* GdB6 contact to InAs (110): r2SCAN with HSE06 band edges (remark: this method failed its lab check; 4f levels left out) n-type Schottky barrier -0.54 eV, p-type Schottky barrier 0.79 eV
* barium lanthanum selenide (BaLa4Se5) (C2/m, #12): r2SCAN+rVV10 Fermi-level DOS projected onto Ba 5d orbitals (per eV per Ba atom) 0.48, Fermi-level DOS projected onto La 5d orbitals (per eV per La atom) 0.86, Fermi-level DOS projected onto La 4f orbitals (per eV per La atom) 0.21, Fermi-level DOS projected onto Se 4p orbitals (per eV per Se atom) 0.059
* Ga2AlNAs2 (I-4m2), at 5 GPa: r2SCAN lowest zone-centre optic mode frequency (negative when imaginary) 77.36 cm^-1
* amorphous As43Se25Te32: r2SCAN+rVV10 (remark: a learned potential made the glass) mass density 5.00 g/cm³
* cesium palladium selenide (Cs2PdSe2) (Immm, #71): r2SCANh theoretical electronic band gap 1.77 eV
* Ge7SiO16 (Pmmm, #47): r2SCAN net magnetic moment μ 0.00 μ_B/atom
* ScNi2Cu4 (I4/mmm): r2SCAN quadrupole asymmetry parameter for copper 0.92, Cu quadrupolar coupling magnitude 22.3 MHz, highest Cu NQR frequency 12.6 MHz
* LaNi2 (111) (Fd-3m)/Cu (111) (Fm-3m), coincidence cell 4: r2SCAN+rVV10 shortest interfacial contact distance 2.36 angstrom, contact potential across the interface -1.84 eV
* Be2GeSiP4 (I-4, #82), vacancy on the Ge sublattice (VGe): r2SCAN with HSE06 band edges (remark: further charges may be stable) (+2/+1) thermodynamic transition level above the valence band edge 0.27 eV, (+2/+1) thermodynamic transition level below the conduction band edge 1.31 eV, (+1/0) thermodynamic transition level above the valence band edge 0.82 eV, (+1/0) thermodynamic transition level below the conduction band edge 0.76 eV
* cobalt aluminum germanide (CoAl6Ge2) (P-62c, #190): PBEsol+DMFT largest persistent d-electron local moment in the paramagnet 0.180 μB, largest instantaneous d-electron local moment 1.346 μB, ratio of the quasiparticle effective mass to the band mass 1.120
* Y-Zn-Ga compound Y2ZnGa (Fm-3m, #225): r2SCAN plasma energy 3.52 eV, RMS Fermi velocity 4.10 ×10⁵ m/s, figure of merit ρ0λ 17.5 ×10⁻¹⁶ Ω m²
* Tl4UO2(CO3)3 (C2/c, #15): r2SCAN energy above hull (E_hull) 0.0 meV per atom, cohesive energy 5.30 eV atom⁻¹, ρ 6.63 g/cm³, energy of formation including the spin-orbit interaction -1.698 eV atom⁻¹